[HSE06] Co2PtPd in #129: magnetic moment = 4.82 μB/formula unit